With LDA, we obtain for Mg₆PAs₃ in R-3m, no. 166 a unit cell volume (hexagonal axes) of 682.2 Å³ and a number of formula units Z of 3.

Calculations on GaAlSb2 in C222 with PBEsol yield a unit cell volume of 182.9 Å³ and a number of formula units Z of 2.

With r2SCAN+rVV10, we obtain for InCd₃AsS₃ in P3m1, no. 156 a unit cell volume (Z = 1) of 207.0 Å³ and a volume per atom of 25.88 Å³.

Calculations on half-Heusler IrTiSb with optB88-vdW yield a unit cell volume of 237.4 Å³ and a number of formula units Z of 4.